Ba2SrMg2 in Cmmm was studied in DFT-r2SCAN, where its quadrupole coupling size (Sr) equals 10.8 MHz, its highest NQR line (Sr) equals 1.77 MHz, its field gradient Vzz (Mg) equals 0.12 ×10²¹ V/m², its field gradient's asymmetry (Mg) equals 0.49, its quadrupole coupling size (Mg) equals 0.569 MHz and its highest NQR line (Mg) equals 0.164 MHz.
Within DFT-r2SCAN, orthorhombic SrAl in No. 63 is found to have a quadrupole coupling size (Al) of 5.52 MHz and a highest NQR line (Al) of 1.65 MHz.
Within DFT-r2SCAN, tetragonal BaZn$_2$Ge$_2$ in No. 139 is found to have a quadrupole coupling size (Zn) of 6.73 MHz, a highest NQR line (Zn) of 2.02 MHz, a field gradient Vzz (Ge) of -12.9 ×10²¹ V/m², a field gradient's asymmetry (Ge) of 0.00, a quadrupole coupling size (Ge) of 61.3 MHz and a highest NQR line (Ge) of 10.2 MHz.
Within DFT-r2SCAN, tetragonal HfNbRu$_2$ in No. 123 is found to have a quadrupole coupling size (Nb) of 1.00 MHz, a highest NQR line (Nb) of 0.167 MHz, a field gradient Vzz (Ru) of 1.75 ×10²¹ V/m², a field gradient's asymmetry (Ru) of 0.00, a quadrupole coupling size (Ru) of 19.5 MHz and a highest NQR line (Ru) of 5.85 MHz.